Ni2Co3Fe [P2/m, #10]
functional: DFT-r2SCAN
remark: another spin order may be lower
magnetic moment per formula unit: 9.73 μB

ScOs2Si2 [I4/mmm]
functional: r²SCAN+rVV10
net moment: 0.00 μB/formula unit

PoSe2 [R-3m, #166]
functional: r²SCAN+rVV10
total spin moment: 0.00 μB/formula unit

ZrTeSe [P3m1]
functional: r²SCAN+D4
magnetic moment: 0.00 μB per formula unit

Cs2PdS [P63/mmc]
functional: DFT-r2SCAN
total spin moment: 0.00 μB per formula unit

Nb6Ba4O19 [I23, #197]
functional: r²SCAN+rVV10
magnetic moment: 0.00 μB per formula unit

Ni3Pb2F10 [C2/m, #12]
functional: PBE+U
magnetic moment: 0.00 μB/formula unit

NbLuBa2O6 [Fm-3m, #225]
functional: DFT-HSE06
total magnetic moment: 0.00 μB/formula unit

Ni9Co [Cmcm, #63]
functional: DFT-r2SCAN
net magnetic moment: 8.44 μB/formula unit

MnZn4S5 [Cm, #8]
functional: DFT-r2SCAN
magnetic moment: 0.00 μB per formula unit

Cs2GaSb2 [Pnma]
functional: r²SCAN+rVV10
net magnetic moment: 0.00 μB per formula unit

CuPdMnGe2 [I-4m2, #119]
functional: DFT (LDA)
remark: another spin order may be lower
total magnetic moment: 3.35 μB/formula unit

Cs5S2Cl [Pna21]
functional: r²SCAN+rVV10
net magnetic moment: 0.00 μB/formula unit

Sc3CoCu2 [P2/m]
functional: DFT (LDA)
magnetic moment: 0.00 μB per formula unit

TlAl2AsO6 [Cmcm]
functional: r²SCAN+rVV10
total spin moment: 0.00 μB/formula unit

MnAlF5 [Cmcm]
functional: DFT-r2SCAN
total magnetic moment: 0.00 μB/formula unit

Fe14CrSi [Cmmm, #65]
functional: DFT-r2SCAN
total magnetic moment: 33.01 μB/formula unit

MnPt [Pmma]
functional: MVS
net magnetic moment: 0.00 μB/formula unit

AgCd2InS4 [Pmn21]
functional: DFT-r2SCAN
magnetic moment per formula unit: 0.00 μB

In2AgY [P4/mmm, #123]
functional: DFT-r2SCAN
magnetic moment: 0.00 μB per formula unit

Ga7SbSi8O28 [P1, #1]
functional: DFT-r2SCAN
total magnetic moment per formula unit: 0.00 μB

ZnCsSb [P6_3/mmc, #194]
functional: r²SCAN+rVV10
net moment per formula unit: 0.00 μB

LiCuO2 [C2/m]
functional: DFT-r2SCAN
magnetic moment: 0.00 μB/formula unit

Tl3Pd5 [C2/c, #15]
functional: DFT-r2SCAN
magnetic moment per formula unit: 0.00 μB

Fe3MnLi4O8 [C2/m, #12]
functional: r²SCAN+U
total magnetic moment per formula unit: 0.00 μB

AlGaAg2Se4 [I-4, #82]
functional: HSEsol
magnetic moment: 0.00 μB/formula unit

RhPd5Ca6F24 [P-1, #2]
functional: DFT-HSE06
total magnetic moment: 0.00 μB/formula unit

CoMnSrAs2 [I-4m2, #119]
functional: RPBE
remark: doubtful; other calculations of this phase find no net moment
net magnetic moment: 1.30 μB per formula unit

Rb2K4O3 [Immm]
functional: DFT-r2SCAN
magnetic moment: 0.00 μB/formula unit

Dy3YSe6 [R3]
functional: DFT-r2SCAN
remark: 4f moments left out
total magnetic moment: 0.00 μB per formula unit

AuLi5O4 [C2/m, #12]
functional: PBE0
total magnetic moment: 0.00 μB per formula unit

MnZnSe2 [Pmn2_1, #31]
functional: DFT-HSE06
total spin moment per formula unit: 0.00 μB